Computed values

C22H30NiS4 [P-1] by r2SCAN+rVV10 -> barycentre of the filled part of the S 3p band referenced to the valence band edge E$_v$ -3.73 eV
potassium lithium protactinium telluride (K$_2$Li$_2$PaTe$_4$) [C2/m] by r2SCAN+rVV10 -> barycentre of the filled part of the Te 5s band referenced to the valence band edge E$_v$ -10.68 eV, tellurium 5p occupation number per atom 4.8, barycentre of the filled part of the Te 5p band referenced to the valence band edge E$_v$ -2.25 eV
potassium copper tantalum selenide (K$_2$CuTaSe$_4$) [Fddd] by r2SCAN+rVV10 -> barycentre of the filled part of the Se 4p band referenced to the valence band edge E$_v$ -2.31 eV
potassium magnesium indium bromide (K$_3$MgIn$_3$Br$_8$) [R$\bar{3}$m] by r2SCAN+rVV10 -> barycentre of the filled part of the Br 4p band referenced to the valence band edge E$_v$ -2.26 eV
NaNpVCl6 [P-31c] by r2SCAN+U -> barycentre of the filled part of the Cl 3p band referenced to the valence band edge E$_v$ -3.46 eV
Bi$_4$Po$_3$S$_3$ [R3m] by r2SCAN+rVV10 -> barycentre of the filled part of the S 3p band referenced to the valence band edge E$_v$ -2.78 eV
NaCoPuCl6 [P-31c] by r2SCAN+U -> barycentre of the filled part of the Cl 3p band referenced to the valence band edge E$_v$ -2.81 eV
NaAg$_2$SbCl$_6$ [R3] by r2SCAN+rVV10 -> barycentre of the filled part of the Cl 3p band referenced to the valence band edge E$_v$ -2.75 eV
Ba2NpSnS6 [P21/c] by r2SCAN+rVV10 -> barycentre of the filled part of the Sn 5s band referenced to the valence band edge E$_v$ -8.35 eV, tin 5p occupation number per atom 2.0, sulfur 3p occupation number per atom 4.8, barycentre of the filled part of the S 3p band referenced to the valence band edge E$_v$ -1.99 eV
potassium thallium indium iodide (KTlIn$_2$I$_4$) [P2/m] by r2SCAN+rVV10 -> barycentre of the filled part of the In 5s band referenced to the valence band edge E$_v$ -3.03 eV, indium 5p occupation number per atom 1.0, iodine 5p occupation number per atom 5.3, barycentre of the filled part of the I 5p band referenced to the valence band edge E$_v$ -2.33 eV
manganese plutonium chloride (MnPuCl$_6$) [C2/m] by r2SCAN+U+rVV10 -> barycentre of the filled part of the Cl 3p band referenced to the valence band edge E$_v$ -2.20 eV
potassium tin iridium chloride (K$_3$SnIrCl$_8$) [Pmn2$_1$] by r2SCAN+rVV10 -> barycentre of the filled part of the Ir 5d band referenced to the valence band edge E$_v$ -2.14 eV, chlorine 3p occupation number per atom 5.5, barycentre of the filled part of the Cl 3p band referenced to the valence band edge E$_v$ -2.93 eV